Simulation summary

crystal & space group & method & result \\
\hline
Li7In2 & P-3m1 & r²SCAN & ε$_{2}$ at 0.5 eV excluding the intraband (Drude) term 44; ε$_{2}$ at 0.75 eV excluding the intraband (Drude) term 22; ε$_{2}$ at 1 eV excluding the intraband (Drude) term 23; ε$_{2}$ at 1.25 eV excluding the intraband (Drude) term 17; ε$_{2}$ at 1.5 eV excluding the intraband (Drude) term 8.7; ε$_{2}$ at 2 eV excluding the intraband (Drude) term 3.4 \\
La$_{2}$Ir$_{3}$GaGe$_{4}$ & P-4m2, No. 115 & r²SCAN & ε$_{2}$ at 3 eV excluding the intraband (Drude) term 12; ε$_{2}$ at 5 eV excluding the intraband (Drude) term 9.8 \\
Sc$_{3}$Ni$_{2}$Ir & P4/mmm, No. 123 & r²SCAN & ε$_{2}$ at 0.5 eV excluding the intraband (Drude) term 37; ε$_{2}$ at 0.75 eV excluding the intraband (Drude) term 44; ε$_{2}$ at 1 eV excluding the intraband (Drude) term 31; ε$_{2}$ at 1.25 eV excluding the intraband (Drude) term 19; ε$_{2}$ at 1.5 eV excluding the intraband (Drude) term 13; ε$_{2}$ at 2 eV excluding the intraband (Drude) term 8.1 \\
MnCoRuGe & F-43m & r²SCAN & ε$_{2}$ at 0.5 eV excluding the intraband (Drude) term 17; ε$_{2}$ at 0.75 eV excluding the intraband (Drude) term 23; ε$_{2}$ at 1 eV excluding the intraband (Drude) term 18; ε$_{2}$ at 1.25 eV excluding the intraband (Drude) term 16; ε$_{2}$ at 1.5 eV excluding the intraband (Drude) term 18; ε$_{2}$ at 2 eV excluding the intraband (Drude) term 24 \\
LaIrSb & I4$_{1}$md, No. 109 & r2SCAN+rVV10 & ε$_{2}$ at 3 eV excluding the intraband (Drude) term 10; ε$_{2}$ at 5 eV excluding the intraband (Drude) term 8.2 \\
Sc$_{3}$RuRh$_{2}$Si$_{3}$ & Amm2, No. 38 & r²SCAN & ε$_{2}$ at 3 eV excluding the intraband (Drude) term 21; ε$_{2}$ at 5 eV excluding the intraband (Drude) term 8.4 \\
MnCu$_{2}$Al$_{3}$ & P4/mmm, No. 123 & r²SCAN & ε$_{2}$ at 3 eV excluding the intraband (Drude) term 17; ε$_{2}$ at 5 eV excluding the intraband (Drude) term 7.2 \\
La3Ag2Sn4 & C2/m & r²SCAN & ε$_{2}$ at 3 eV excluding the intraband (Drude) term 16; ε$_{2}$ at 5 eV excluding the intraband (Drude) term 7.3 \\